DFT results

formula, symmetry, case, method, electron barrier height Φ_e from silicon calculated with the HSE06 hybrid functional [eV], hole barrier height from Si (HSE06) [eV], minimum band offset relative to silicon (HSE06) [eV]
Cu2CdSnTe4, I-42m, "(102) surface, against: Si", "band alignment (HSE06, as a correction to r²SCAN+rVV10)", -0.15, -0.30, -0.30